First-principles data

| formula | space group | functional | remark | result |
|---|---|---|---|---|
| Li4FeZrO6 (lithium iron zirconium oxide) | C2 | r2SCAN+U | - | unit-cell volume 225.8 Å³; number of formula units Z 2 |
| Mg-Ag-Hg-Ga compound Mg3Ag12Hg3Ga2 | R32 | PBEsol | - | cell volume V (hexagonal axes) 1061 Å³; number of atoms in the cell 60 |
| Mg4IrNiIn2 | P-6m2 | HSE12s | - | cell volume V (Z = 1) 150.8 Å³ |
| L12 PtFe3 | Pm-3m | PET-OMat-S (machine-learned potential) | - | unit cell volume 52.23 Å³; number of atoms in the cell 4 |
| MgI2 (magnesium iodide) | R-3m | vdW-DF | - | unit-cell volume (hexagonal axes, 9 atoms) 331.1 Å³ |
| CuNiO2 (copper nickel oxide) | P-4m2 | PBEsol | - | cell volume (Z = 2) 81.05 Å³ |
| Ta-Nb-Co compound Ta3NbCo2 | Fmm2 | PET-OMat-S (machine-learned potential) | - | volume of the conventional unit cell 374.2 Å³; number of formula units Z 4 |
| Al4InP4Sb | I-4 | HSE06 | - | volume of the conventional unit cell 460.0 Å³; number of formula units Z 2; volume per atom 23.00 Å³ |
| NaSbSeTe | R3m | r2SCAN | - | volume of the unit cell (hexagonal axes) 343.6 Å³; number of formula units Z 3 |
| Sr-Cu-Zn compound Sr2Cu2Zn | Immm | PET-OMAD-S (machine-learned potential) | - | volume of the conventional unit cell (Z = 2) 234.9 Å³ |
| Ag2CdSiTe4 | I-4 | r2SCAN+rVV10 | - | unit cell volume (Z = 2) 496.3 Å³; volume per atom 31.02 Å³ |
| Zr2IrGe2 (zirconium iridium germanide) | P4/mbm | r2SCAN | - | cell volume 175.2 Å³; number of atoms in the cell 10; volume per atom 17.52 Å³ |
| Fr-Zn-Bi compound Fr4ZnBi2 | C2221 | r2SCAN+rVV10 | - | unit cell volume (28 atoms) 1423 Å³ |
| Y4PdGa12 | Im-3m | r2SCAN | - | conventional cell volume 631.7 Å³; number of atoms in the cell 34 |
| KAuNpS3 (potassium gold neptunium sulfide) | Cmcm | r2SCAN+rVV10 | - | unit cell volume 581.3 Å³; number of formula units Z 4; volume per atom 24.22 Å³ |
| CdZnS2 (cadmium zinc sulfide) | P3m1 | PBEsol | - | unit cell volume 175.4 Å³; number of atoms in the cell 8 |
| SrMoF6 (strontium molybdenum fluoride) | I4/m | MACE-MPA-0 (machine-learned potential) | doubtful | unit-cell volume (Z = 2) 353.0 Å³ |
| MgHgZn2S4 (magnesium mercury zinc sulfide) | Cm | PBEsol | doubtful: it relaxed to a cell whose proportions differ from the given one's by over 8% | unit cell volume 344.4 Å³; number of atoms in the cell 16; volume per atom 21.52 Å³ |
| Li-Ca-Yb-Bi compound Li2CaYbBi2 | P-3m1 | r2SCAN | - | cell volume (6 atoms) 154.1 Å³ |
| Ba2Cu2CoO2S2 | I4/mmm | r2SCAN | - | unit cell volume (18 atoms) 310.9 Å³ |
| NiAs-type SnCu | P63/mmc | LDA | - | volume of the unit cell 71.35 Å³; number of atoms in the cell 4 |
| Mo-Rh-Co compound Mo2RhCo | Pmmm | optB88-vdW | - | unit-cell volume (Z = 1) 55.47 Å³ |
| LiCoNbO4 (lithium cobalt niobium oxide) | P4322 | PBEsol | - | unit cell volume 298.9 Å³; number of formula units Z 4; volume per atom 10.68 Å³ |
| CsTi15O6N12 | P-31m | r2SCAN | - | unit cell volume 393.0 Å³; number of formula units Z 1 |